With r2SCAN+rVV10, we obtain for C13H17BO3 [P-1] a nearest neighbours (C–H) of 1.08 Å, a nearest neighbours (C–O) of 1.22 Å, a nearest neighbours (B–O) of 1.36 Å and a nearest neighbours (C–C) of 1.38 Å.
Calculations on In6N3PAs2 [P31m] with HSE06 yield a volume of 21.0 Å³/atom.
Calculations on SbAlP2 [P-4m2] (pressure: 2 GPa) with r2SCAN yield a volume of 24.0 Å³/atom.
With r2SCAN+U, we obtain for Ag7CuF12 [P-1] an energy above hull of 26 meV/atom and a density of 6.15 g/cm³.
With r2SCAN+rVV10 with HSE06 band edges, we obtain for ML ZrS2 contacted by Cu(111) (remark: this method failed a lab check: a barrier's change between two contacts, against spectra) an electron barrier of 0.320 eV and a hole barrier of 1.67 eV.
With r2SCAN, we obtain for the (10-1) surface plane of Nb2PSe2 [P2_1/m] a surface energy of 0.44 J/m2.
With r2SCAN+rVV10, we obtain for Na2UGeSe4 [P2/m] a cohesive energy of 4.07 eV/atom, a density of 5.59 g/cm³ and a formation energy with spin-orbit coupling of -1.169 eV/atom.
Calculations on Ga(SO4)F [C2/c] (at 300 kelvin) with r2SCAN yield a lattice thermal conductivity within one 100 nm grain (a) of 4.7 W/(m K), a lattice thermal conductivity within one 100 nm grain (b) of 2.0 W/(m K) and a lattice thermal conductivity within one 100 nm grain (c) of 4.0 W/(m K).